Computed values

When CN$_4$OZr$_6$ [C2] is calculated with PBEsol, the conventional cell volume (Z = 2) is 287.6 Å³. When In$_2$O$_5$Sn [C2/c] is calculated with HSE06, the conventional cell volume (32 atoms) is 409.3 Å³. When Se$_{10}$Sn$_2$TiZr$_2$ [C2/m] is calculated with HSE06+D3, the conventional cell volume (30 atoms) is 769.8 Å³. We ran r²SCAN on Zr5SiN8 [R-3m] and found that its conventional cell volume (hexagonal axes) is 535.0 Å³, its number of formula units Z is 3 and its volume per atom is 12.74 Å³. We ran PBEsol on InNbS$_4$ [I$\bar{4}$] and found that its conventional cell volume (12 atoms) is 313.2 Å³. When NaBaSrPt [P3m1] is calculated with r²SCAN+rVV10, the conventional cell volume (Z = 1) is 168.2 Å³. When CCrNTi [Cm] is calculated with r²SCAN, the conventional cell volume is 75.30 Å³, the number of atoms in the cell is 8 and the volume per atom is 9.412 Å³. When La$_2$LiO$_6$Ta [R$\bar{3}$] is calculated with HSE06, the conventional cell volume (hexagonal axes, 30 atoms) is 380.1 Å³. We ran PBE on NbW3CN3 [Cm] and found that its conventional cell volume is 168.2 Å³ and its number of formula units Z is 2. We ran BEEF-vdW on NiPSe [P3m1] and found that its conventional cell volume is 52.06 Å³ and its number of atoms in the cell is 3. When Sr2CrO2Cl2 [I4/mmm] is calculated with HSE06 (remark: not the ground state), the conventional cell volume is 257.2 Å³ and the number of atoms in the cell is 14. We ran PBEsol on KNa4I5 [R-3m] and found that its conventional cell volume (hexagonal axes) is 1040 Å³ and its number of atoms in the cell is 30. When rock-salt CTa is calculated with PET-MAD-S 1.6 (machine-learned potential), the conventional cell volume is 88.81 Å³ and the number of formula units Z is 4. We ran r²SCAN on AgAsSe$_2$ [R$\bar{3}$m] and found that its conventional cell volume (hexagonal axes) is 257.4 Å³ and its number of atoms in the cell is 12. When BrNTi$_2$ [Pmm2] is calculated with PBE, the conventional cell volume (Z = 1) is 57.18 Å³. When beta-cristobalite-type GeO$_2$ [I$\bar{4}$2d] is calculated with PBEsol, the conventional cell volume (12 atoms) is 193.4 Å³.